Computed values

## nickel scandium bromide (NiSc6Br10) in P-1
r2SCAN+rVV10 results
bulk modulus K: 30 GPa

## ordered Hg0.5Zn0.5PbTe2 in C2/m
DFT-PBEsol results
bulk modulus K: 51 GPa

## CdZn5S4Te2 in Cm
Stillinger-Weber (force field) results
bulk modulus K: 84 GPa

## Mg2SiO4 in Cmmm
DFT-r2SCAN results
bulk modulus K: 152 GPa
expt.: Mg2SiO4 (orthorhombic): bulk modulus = 129 GPa (single crystal, adiabatic, ultrasonic)

## antiperovskite Sc3AlC in Pm-3m
DFT-r2SCAN results
bulk modulus K: 106 GPa

## lanthanum magnesium tungsten oxide (La2MgWO6) in P-1
r2SCAN+U results
bulk modulus K: 153 GPa

## Ti2Ru3Ga intermetallic in P-3m1
DFT-r2SCAN results
bulk modulus K: 231 GPa

## ordered Al0.5Ga0.5VO4 in Cm
MACE-MPA-0 (machine-learned potential) results
bulk modulus K: 134 GPa

## Mo3Pb intermetallic in Pm-3n
DFT-PBEsol results
bulk modulus K: 223 GPa

## ordered Hg0.5Cd0.25Zn0.25Se0.25S0.75 in Cm
r2SCAN+rVV10 results
bulk modulus K: 64 GPa

## Mo2NiP in C2/m
DFT-r2SCAN results
bulk modulus K: 264 GPa

## Fe3CoPdNi intermetallic in P3m1
EAM (force field) results
bulk modulus K: 171 GPa